Calculated properties

[GGA-PBEsol] Cd₈STe₇ (Pmmm): volume of the conventional unit cell = 419.9 Å³, number of formula units Z = 1
[r²SCAN+rVV10] Zn₃TeO₄F₄ (P2/c): unit cell volume (24 atoms) = 265.7 Å³, volume per atom = 11.07 Å³
[PET-MAD-S 1.6+D3(BJ) (machine-learned potential)] H₄PbAsCl₃ (R3): cell volume (hexagonal axes) = 549.6 Å³, number of atoms in the cell = 27
[rev-vdW-DF2] Mo₂S₃Se (P3m1): unit-cell volume = 112.9 Å³, number of formula units Z = 1, volume per atom = 18.81 Å³
[GGA-PBEsol] Ru₃Co₂NiAl₆ (P-3m1): unit cell volume (12 atoms) = 147.6 Å³
[r²SCAN] Rb₃Eu(PO₄)₂ (P-3m1): conventional cell volume = 232.7 Å³, number of atoms in the cell = 14
[HSE] MgCdZnTe₃ (Cm): unit cell volume = 391.4 Å³, number of formula units Z = 2
[rVV10] Sc₂S₃ (P-3m1): unit cell volume = 109.1 Å³, number of formula units Z = 1